1. TaSi2/Si (110), with interfacial Cl: r2SCAN interface energy E_int 1.50 J/m2
2. CaNi4SbAs2 [P4/mmm]: r2SCAN volume 16.2 Å³ per atom
3. Sr2LaYAg2Se6 [Cm]: PBEsol (remark: without LO-TO splitting) highest Γ-point phonon frequency 194 1/cm
4. Ba2Pd6SiAs [R-3m]: r2SCAN average volume of barium atoms by Bader partitioning 26.0 Å³, average volume of palladium atoms by Bader partitioning 21.6 Å³, average volume of silicon atoms by Bader partitioning 13.5 Å³, average volume of arsenic atoms by Bader partitioning 18.3 Å³
5. CaIrO3-type iron(III) oxide(0 0 1) surface, outermost layer a half layer of FeO, subsurface O: r2SCAN+U computed electronic band gap of the surface 1.10 eV
6. ZrRu6Ga5 [Cmmm]: r2SCAN compression modulus 216 GPa
7. Cu2Ag2Au3 [Cmmm]: r2SCAN interband ε2 at 3 eV 6.5, interband ε2 at 5 eV 4.2
8. TlPdIO6 [P312]: r2SCAN electric field gradient (EFG) Vzz at oxygen nuclei -15.0 ×10²¹ V/m², EFG asymmetry parameter η at the O site 0.61, absolute value of eQV_zz/h at the oxygen nucleus 9.29 MHz, max. NQR freq. (O) 2.62 MHz